DFT results

compound  space group  method  remark  magnetic moment per formula unit [μB]
terbium palladium phosphide (Tb$_{16}$PdP$_{15}$)  No. 229  r2SCAN meta-GGA  4f moments left out  0.00
Ba4Y2Fe2O11  Pmc21  HSE06 hybrid DFT  -  0.00
calcium copper fluoride (CaCuF$_{6}$)  No. 148  r2SCAN meta-GGA  another spin order may be lower  1.00
As$_{2}$OS$_{2}$  No. 8  r²SCAN+rVV10  -  0.00
Ag2CuSiO4  I-4  BEEF-vdW  another spin order may be lower  1.00
C$_{30}$H$_{30}$CoN$_{4}$O$_{10}$  No. 2  r²SCAN+rVV10  -  3.0
gadolinium rhodium silicide (Gd$_{4}$Rh$_{4}$Si$_{3}$)  No. 15  PBE+U  another spin order may be lower  28.74
Fe$_{2}$PdAu intermetallic  No. 51  r2SCAN meta-GGA  -  6.38
barium indium manganese oxide (Ba$_{2}$In$_{2}$MnO$_{6}$)  No. 139  DFT (PBE)  another spin order may be lower  4.11
CaMgMn$_{2}$Bi$_{4}$ intermetallic  No. 25  DFT (PBEsol)  -  0.00
La$_{5}$In$_{2}$Bi$_{2}$ intermetallic  No. 64  r²SCAN+rVV10  -  1.0
scandium rhodium carbide (ScRh$_{3}$C)  No. 221  r2SCAN meta-GGA  -  0.00